DFT results

orthorhombic ThRe2Si2 (No. 74); DFT-r2SCAN; volume of the conventional unit cell (20 atoms): 358.0 Å³
orthorhombic NaIn2Cl3 (No. 71); r²SCAN+rVV10; volume of the conventional unit cell (12 atoms): 329.5 Å³; volume per atom: 27.46 Å³
K3BaMgSn (P3m1); DFT-r2SCAN; volume of the conventional unit cell (Z = 3): 1052 Å³
Zr2TiNiPd3As4 (Pm); DFT-r2SCAN; volume of the conventional unit cell: 188.1 Å³; number of formula units Z: 1
rock-salt SnSe (No. 225); PW91; volume of the conventional unit cell (Z = 4): 221.9 Å³; volume per atom: 27.74 Å³
rhombohedral TiAl8C7 (No. 166); DFT-HSE06; volume of the conventional unit cell (hexagonal axes): 538.1 Å³; number of formula units Z: 3
Ba9Sc2Si6O24 (R-3); DFT-r2SCAN; volume of the conventional unit cell (hexagonal axes): 1859 Å³; number of atoms in the cell: 123
tetragonal Nb2OsB2 (No. 128); DFT-r2SCAN; volume of the conventional unit cell (20 atoms): 238.8 Å³
Sc4Si3Ge (Cm); PET-OMAD-S (machine-learned potential); volume of the conventional unit cell (16 atoms): 285.6 Å³
Na3Ca2PaS6 (C2/m); DFT-r2SCAN; volume of the conventional unit cell: 554.9 Å³; number of atoms in the cell: 24
orthorhombic Th3PaC4 (No. 65); DFT-r2SCAN; volume of the conventional unit cell: 296.5 Å³; number of atoms in the cell: 16; volume per atom: 18.53 Å³
tetragonal RhAu2Zn4 (No. 139); PET-OMat-S (machine-learned potential); volume of the conventional unit cell (14 atoms): 233.3 Å³
triclinic Bi2GaZrVO9 (No. 1); r²SCAN+rVV10; volume of the conventional unit cell (28 atoms): 359.8 Å³
hexagonal Mg3ZnO4 (No. 194); DFT-HSE06; volume of the conventional unit cell: 177.4 Å³; number of formula units Z: 2; volume per atom: 11.09 Å³
CaSnSiO5 (C2/c); DFT-PBE; volume of the conventional unit cell (32 atoms): 406.1 Å³; volume per atom: 12.69 Å³
rhombohedral LaKSeTe (No. 160); DFT-r2SCAN; volume of the conventional unit cell (hexagonal axes, Z = 3): 428.7 Å³; volume per atom: 35.72 Å³
RhAuPb4 (I422); DFT-PBE; volume of the conventional unit cell: 297.1 Å³; number of atoms in the cell: 12
AlB2-type TiB2; DFT-PBEsol; volume of the conventional unit cell (Z = 1): 25.17 Å³; volume per atom: 8.391 Å³
trigonal InGa2Al3N6 (No. 156); DFT-PBEsol; volume of the conventional unit cell: 138.7 Å³; number of formula units Z: 1; volume per atom: 11.55 Å³
Ir5CoAl6 (Cmmm); DFT-PBE; volume of the conventional unit cell (Z = 2): 322.4 Å³
CuAu-type InGaP2; DFT-r2SCAN; volume of the conventional unit cell: 91.47 Å³; number of formula units Z: 1
orthorhombic VPd (No. 51); DFT-PBEsol; volume of the conventional unit cell (Z = 2): 54.57 Å³; volume per atom: 13.64 Å³
orthorhombic MgV3O4 (No. 47); r²SCAN+U; volume of the conventional unit cell: 79.36 Å³; number of atoms in the cell: 8
tetragonal AlNb2W3 (No. 123); HISS; volume of the conventional unit cell (Z = 1): 97.48 Å³